Simulation summary

Q: What does DFT (r2SCAN) give for CmHTe [P-6m2]?
A: The formation energy relative to the convex hull is 0.0 meV/atom, the E<sub>coh</sub> is 4.06 eV atom⁻¹, the mass density is 10.05 g/cm^3, the net magnetic moment is 0.00 μB per formula unit and the heat of formation with spin-orbit effects included is -1.245 eV atom⁻¹.